{"formula": "In6PAs5", "sg": "#156", "xc": "PET-OMAD-S (machine-learned potential)", "cell volume [Å³]": 333.3, "number of formula units Z": 1, "volume per atom [Å³]": 27.77}